First-principles data

Calculations on Ti<sub>2</sub>Co<sub>3</sub>Ga<sub>2</sub> (space group No. 166) with r2SCAN yield a cell volume (hexagonal axes) of 281.4 Å³ and a number of formula units Z of 3.

With r2SCAN, we obtain for TiAlGe (space group No. 189) a cell volume (9 atoms) of 141.8 Å³.

Calculations on SnIn2Se4 (space group R-3m) with r²SCAN+rVV10 yield a cell volume (hexagonal axes, 21 atoms) of 543.9 Å³.

With SevenNet-l3i5+D3(BJ) (machine-learned potential), we obtain for ZrGeO<sub>4</sub> (space group No. 65) a cell volume of 136.4 Å³, a number of atoms in the cell of 12 and a volume per atom of 11.37 Å³.

Calculations on strontianite (SrCO<sub>3</sub>) with PBEsol yield a cell volume (Z = 4) of 254.4 Å³ and a volume per atom of 12.72 Å³.

With PBE, we obtain for Sc<sub>3</sub>BBi (space group No. 221) a cell volume (5 atoms) of 102.8 Å³ and a volume per atom of 20.57 Å³.

With r2SCAN, we obtain for Ta4FeCu (space group P4/mcc) a cell volume of 190.0 Å³ and a number of formula units Z of 2.

With SevenNet-0 (machine-learned potential), we obtain for ZnSnSe<sub>3</sub> (space group No. 148) a cell volume (hexagonal axes) of 838.5 Å³, a number of atoms in the cell of 30 and a volume per atom of 27.95 Å³.

With PBEsol, we obtain for Co<sub>2</sub>ZnAs (space group No. 225) a cell volume (Z = 4) of 186.1 Å³.

Calculations on SrPdN (space group No. 131) with PBEsol yield a cell volume of 109.4 Å³ and a number of formula units Z of 2.

Calculations on AcAlPuO<sub>6</sub> (space group No. 149) with r²SCAN+U yield a cell volume of 130.2 Å³ and a number of formula units Z of 1.

Calculations on FeTaNbO<sub>6</sub> (space group No. 8) with HSE06 yield a cell volume (18 atoms) of 224.0 Å³.